Compound	Space group	System	Method	Remark	Result
CaY₄Si₃O₁₃	P6₃, No. 173	at 300 K	DFT (r2SCAN)	-	frequency at which the normalised accumulated lattice thermal conductivity for 100 nm crystallites reaches 50% 75 1/cm; frequency at which the normalised accumulated lattice thermal conductivity for 100 nm crystallites reaches 90% 318 1/cm
PtSn₄/6H-SiC (0001̄) Schottky junction	-	-	r²SCAN with HSE06 band edges	this method failed its lab check	electron injection barrier 2.17 eV; hole injection barrier 0.73 eV